DFT results

At the r2SCAN+rVV10 level, In (001)/PbS (100) shows a shortest nearest-neighbour distance across the interface of 2.74 angstrom.

According to r2SCAN+rVV10, Sn₄MnTe₅ [I4] (remark: without LO-TO splitting) has an ω_max(Γ) of 127 cm-1.

At the r2SCAN+rVV10 level, ZrAg₂Te₃ [C2/m] shows an atomic volume of 27.8 Å^3/atom.

At the r2SCAN level, La4FeSn [P-1] shows a 5d-projected electron count per La site in the occupied bands of 2.3, an occupied La 5d band centre relative to E_F of -1.43 eV, a 4f-projected electron count per La site in the occupied bands of 0.1, an occupied La 4f band centre relative to E_F of -1.02 eV, a 3d-projected electron count per Fe site in the occupied bands of 6.7 and an occupied Fe 3d band centre relative to E_F of -2.53 eV.

At the r2SCAN+rVV10 level, Cu2InAlTe4 [I-4] (at 300 K) shows a median mean free path Λ of thermal energy carriers of 180 nm, a v_median of heat-carrying phonons of 1.9 km s⁻¹ and a median τ_ph (heat carriers) of 89 ps.

At the r2SCAN level, TaRu [Cmmm] shows a minimum Ta–Ru interatomic distance of 2.70 angstrom.

At the r2SCAN level, HfNiBaS₃ [Cmcm] shows a compression modulus of 80 GPa.

According to LAK, Pb₅S₂SeTe₂ [I4mm] has an atomic volume of 33.5 Å^3/atom.

According to r2SCAN+rVV10 with HSE06 band edges, a N substitutional on S (N_S) in NbAg₃S₄ [P4̄3m] (in the growth that favours it most) (remark: further charges may be stable) has a defect formation energy at the valence band maximum (q = +1) of 3.68 eV and a defect formation energy at the valence band maximum (q = -1) of 4.35 eV.

According to r2SCAN, AmCe₂N₃ [Immm] has a Ce 5d partial density of states at the Fermi level per eV per Ce atom of 0.17, a Ce 4f partial density of states at the Fermi level per eV per Ce atom of 2.41, an Am 6d partial density of states at the Fermi level per eV per Am atom of 0.16, an Am 5f partial density of states at the Fermi level per eV per Am atom of 1.40 and a N 2p partial density of states at the Fermi level per eV per N atom of 0.065.

At the HSE06 level, a chemically disordered alloy of VMo₀.₇₅P₀.₂₅O₅ [P4/n] shows a theoretical band gap of 1.98 eV.

According to r2SCAN, SnBeAsP [Cc] has a phonon frequency ω of the mode with the highest Raman intensity of 212 cm-1, an area % of the strongest Raman peak of 26, a scattering efficiency of the strongest Raman line of 8200 ×10⁻⁹ per cm per sr, a total Raman scattering efficiency of 32000 ×10⁻⁹ per cm per sr and an isotropic average of the electronic dielectric tensor of 10.64.

At the r2SCAN+rVV10 level, ThPbTl₂S₄ [P2/m] shows an atomic volume of 28.2 Å^3/atom.

According to r2SCAN, CdCu₂GeTe₂S₂ [C2] has a r2SCAN band gap without spin-orbit coupling of 0.41 eV.

According to r2SCAN, YCa₃B₂₄ [Cmmm] has a 44 component of the elastic stiffness tensor in Voigt notation of 228 GPa, a 55 component of the elastic stiffness tensor in Voigt notation of 45.8 GPa and a 66 component of the elastic stiffness tensor in Voigt notation of 45.5 GPa.

At the HSE06 level, chalcopyrite CuGaSe2 [I-42d] (+1.6% uniaxial strain along [100]) shows a theoretical minimum vertical band gap of 1.335 eV, a strain energy per atom of 0.951 meV per atom and a tension-positive uniaxial stress of 0.871 GPa. Experimentally, unstrained CuGaSe2 (chalcopyrite, I-42d) has a band gap of 1.67 eV.

At the r2SCAN+rVV10 with HSE06 band edges level, a Mg substitutional on In (Mg_In) in InScTe₃ [Cmc2₁] (in the growth that favours it most) shows a formation energy with the Fermi level at midgap of 0.30 eV.

According to r2SCAN, the (103) surface of AcRh2Sn2 [P4/nmm] has a surface energy σ of 1.11 J/m^2.

At the r2SCAN+rVV10 level, SnLa₄O₄Cl₂ [I4/mmm] shows a theoretical minimum vertical gap between the valence and conduction bands of 0.33 eV.

According to r2SCAN, Sn₄Pt₃ScLa₂ [P4̄m2] has a formation enthalpy of -0.97 eV atom⁻¹.

According to r2SCAN, Ba3Cu4Al2 [C2/m] has a width of the hyperbolic region of 0.00 eV and a ⟨ε_2^inter⟩ (800–2500 nm) of 33.

According to r2SCAN, ScRbF₄ [Cmcm] has a formation enthalpy of -3.88 eV atom⁻¹.

At the r2SCAN+rVV10 level, ZnY₂Sb₄ [P4̄m2] (remark: metallic, and in good metals electrons carry most of the heat) shows a Wiedemann–Franz estimate of the electron thermal conductivity in r2SCAN at 300 K of 29 W/m-K, a bulk-to-shear modulus ratio of 1.96, a longitudinal speed of sound of 4.09 km s⁻¹, a transverse sound velocity of 2.25 km s⁻¹, an average sound speed v_avg of 2.51 km s⁻¹, a Debye temperature (Θ_D) of 252 K and a minimum lattice thermal conductivity of 0.54 W/m-K.

At the rSCAN level, a neutral Se-on-S antisite (Se_S) (site 2 of 2) in Cd₆S₂SeTe₃ [Cm] (36-atom cell) shows a theoretical largest E_g near the Fermi energy of 0.853 eV and a theoretical energy of the lowest unoccupied state relative to the highest occupied state of 0.853 eV.

According to HSE06, ZrHf₂Ca₃N₆ [C2/m] has an optical dielectric constant of 7.30, an optical index n of 2.70, an optical birefringence of 0.250, a reflectivity below the band gap of 0.211 and an electronic polarisability of 25.4 Å³ per formula unit.

According to HSE06, a chemically disordered alloy of Ta₂V₀.₀₈₃Mg₀.₉₁₇O₆ [P4₂/mnm] has a theoretical band gap of 1.64 eV.

At the r2SCAN+U level, IrScMnO₆ [P3̄1c] shows a magnitude of the Sc quadrupole coupling constant of 4.33 MHz, a max. NQR freq. (Sc) of 0.927 MHz, an EFG tensor eigenvalue V_zz for O of 9.87 ×10²¹ V/m², a (V_xx − V_yy)/V_zz at the O site of 0.54, a magnitude of the O quadrupole coupling constant of 6.11 MHz and a max. NQR freq. (O) of 1.74 MHz.

At the r2SCAN level, lithium niobate-type TiMgO₃ shows a LTC in the direction of easiest heat flow at 600 K from the phonon Boltzmann equation at the r2SCAN level of 6.22 W/m-K.

At the r2SCAN level, CuNiSb₄ [P2₁/c] shows a ρ × λ (worst axis) of 15.6 ×10⁻¹⁶ Ω m².

At the HSE12 level, chalcopyrite CuBSe2 [I-42d] (+1% biaxial strain in the (001) plane) shows a theoretical minimum vertical band gap of 2.647 eV.

At the HSE06 level, RbZn₄B₃O₉ [P2/c] shows a theoretical minimum vertical gap between the valence and conduction bands of 4.79 eV and a theoretical E_gap with SO coupling of 4.77 eV.

According to r2SCAN, Ba₈Ge₂P [C2/m] has a formation enthalpy of -0.56 eV atom⁻¹.